At the PBEsol level, CuAsO2 in P4mm, tetragonal shows a cell volume V (4 atoms) of 47.02 Å³. According to MACE-MPA-0 (machine-learned potential), HgCd5S6 in P3m1, trigonal has a volume of the unit cell of 317.5 Å³ and a number of atoms in the cell of 12. At the PBE level, Co4Mn3Lu2C3 in P6/mmm, hexagonal shows a volume of the unit cell (24 atoms) of 270.7 Å³. At the PBEsol level, PdZrGe in Cmc21, orthorhombic shows a unit cell volume (12 atoms) of 207.4 Å³. At the MACE-MPA-0 (machine-learned potential) level, Pt3P2Se2 in I213, cubic shows a cell volume V (28 atoms) of 641.4 Å³. At the SevenNet-0 (machine-learned potential) level, RuMnV6 in P4/mmm, tetragonal shows a conventional cell volume (8 atoms) of 103.7 Å³ and a volume per atom of 12.97 Å³. According to PBEsol, ZnRh2MnSb in P4/nmm, tetragonal has a unit cell volume of 156.2 Å³, a number of formula units Z of 2 and a volume per atom of 15.62 Å³. At the PBEsol level, Ti3Ge2SiN8 in R3m shows a unit cell volume (hexagonal axes, Z = 3) of 422.0 Å³. According to PBE, GeSi7 in P-43m, cubic has a conventional cell volume of 167.1 Å³, a number of formula units Z of 1 and a volume per atom of 20.89 Å³. At the PBEsol level, CuFeLa4O8 in Cmmm, orthorhombic shows a cell volume of 394.6 Å³, a number of atoms in the cell of 28 and a volume per atom of 14.09 Å³. At the optB88-vdW level, α-Sn in Fd-3m shows a unit cell volume (8 atoms) of 300.9 Å³. According to PET-OMat-S (machine-learned potential), MnSc2SiN4 in P-6m2, hexagonal has a unit cell volume of 92.80 Å³, a number of atoms in the cell of 8 and a volume per atom of 11.60 Å³.